CaHfRuO6 [P-31c] | DFT (r2SCAN) | energy above hull: 115 meV/atom | cohesive energy: 5.90 eV/atom | states at Fermi level: 0.47 per eV per atom | unenhanced Sommerfeld coefficient: 9.99 mJ/(mol K²) | density: 5.84 g/cm³ | formation energy with spin-orbit coupling: -2.365 eV/atom
Ge1 Zn2 Zr1 [P4/mmm] | DFT (r2SCAN) | energy above hull: 42 meV/atom | cohesive energy: 3.54 eV/atom | states at Fermi level: 0.28 per eV per atom | unenhanced Sommerfeld coefficient: 2.68 mJ/(mol K²) | density: 7.46 g/cm³
As1 Rh2 Si1 [Pmn21] | DFT (r2SCAN) | energy above hull: 40 meV/atom | cohesive energy: 5.31 eV/atom | states at Fermi level: 0.15 per eV per atom | unenhanced Sommerfeld coefficient: 1.44 mJ/(mol K²) | density: 8.72 g/cm³
Au1 Pd1 Pt2 Sc4 [R-3m] | DFT (r2SCAN) | energy above hull: 8 meV/atom | cohesive energy: 5.48 eV/atom | states at Fermi level: 0.55 per eV per atom | unenhanced Sommerfeld coefficient: 10.24 mJ/(mol K²) | density: 9.98 g/cm³ | formation energy with spin-orbit coupling: -1.097 eV/atom
Co5 La12 Ru1 [C2/m] | r²SCAN+rVV10 | energy above hull: 125 meV/atom | cohesive energy: 4.55 eV/atom | states at Fermi level: 1.01 per eV per atom | unenhanced Sommerfeld coefficient: 42.8 mJ/(mol K²) | density: 6.36 g/cm³
ScAg2Zn [Fm-3m] | DFT (r2SCAN) | energy above hull: 64 meV/atom | cohesive energy: 3.03 eV/atom | states at Fermi level: 0.58 per eV per atom | unenhanced Sommerfeld coefficient: 5.44 mJ/(mol K²) | density: 7.78 g/cm³
Pd1 Ti2 V1 [Ama2] | DFT (r2SCAN) | energy above hull: 53 meV/atom | cohesive energy: 4.83 eV/atom | states at Fermi level: 1.01 per eV per atom | unenhanced Sommerfeld coefficient: 9.48 mJ/(mol K²) | density: 6.82 g/cm³
Mn1 Pd15 Zn4 [P4/mmm] | DFT (r2SCAN) | energy above hull: 41 meV/atom | cohesive energy: 3.86 eV/atom | states at Fermi level: 0.99 per eV per atom | unenhanced Sommerfeld coefficient: 46.6 mJ/(mol K²) | density: 10.89 g/cm³
Ag2 In3 Y3 [P-62m] | DFT (r2SCAN) | energy above hull: 45 meV/atom | cohesive energy: 3.66 eV/atom | states at Fermi level: 0.55 per eV per atom | unenhanced Sommerfeld coefficient: 10.32 mJ/(mol K²) | density: 6.98 g/cm³
Cl9 Cu1 Hg2 Rb3 [P-3m1] | r²SCAN+rVV10 | energy above hull: 39 meV/atom | cohesive energy: 2.75 eV/atom | states at Fermi level: 0.11 per eV per atom | unenhanced Sommerfeld coefficient: 4.1 mJ/(mol K²) | density: 4.35 g/cm³ | formation energy with spin-orbit coupling: -1.424 eV/atom
YbSi2 [I41/amd] | DFT (r2SCAN) | energy above hull: 0.0 meV/atom | cohesive energy: 4.34 eV/atom | states at Fermi level: 0.38 per eV per atom | unenhanced Sommerfeld coefficient: 2.67 mJ/(mol K²) | density: 6.75 g/cm³ | formation energy with spin-orbit coupling: -0.561 eV/atom [measured: YbSi2 (phase not stated): density 7.54 g/cm³ (X-ray density)]
Ni3 Sc1 [P63/mmc] | DFT (r2SCAN) | energy above hull: 51 meV/atom | cohesive energy: 4.85 eV/atom | states at Fermi level: 0.80 per eV per atom | unenhanced Sommerfeld coefficient: 7.52 mJ/(mol K²) | density: 7.31 g/cm³
Ag3Ga8 [Pm-3m] | DFT (r2SCAN) | energy above hull: 90 meV/atom | cohesive energy: 2.76 eV/atom | states at Fermi level: 0.32 per eV per atom | unenhanced Sommerfeld coefficient: 8.2 mJ/(mol K²) | density: 6.95 g/cm³
Al2 Ca1 Ir1 [Cmcm] | DFT (r2SCAN) | energy above hull: 22 meV/atom | cohesive energy: 4.86 eV/atom | states at Fermi level: 0.43 per eV per atom | unenhanced Sommerfeld coefficient: 4.00 mJ/(mol K²) | density: 5.90 g/cm³ | formation energy with spin-orbit coupling: -0.759 eV/atom
Ag1 Hf2 Zn3 [Fmmm] | DFT (r2SCAN) | energy above hull: 72 meV/atom | cohesive energy: 3.50 eV/atom | states at Fermi level: 0.69 per eV per atom | unenhanced Sommerfeld coefficient: 9.72 mJ/(mol K²) | density: 10.72 g/cm³ | formation energy with spin-orbit coupling: -0.161 eV/atom
Fe1 Ga8 Lu2 [P4/mmm] | DFT (r2SCAN) | energy above hull: 4 meV/atom | cohesive energy: 3.68 eV/atom | states at Fermi level: 0.32 per eV per atom | unenhanced Sommerfeld coefficient: 8.2 mJ/(mol K²) | density: 8.46 g/cm³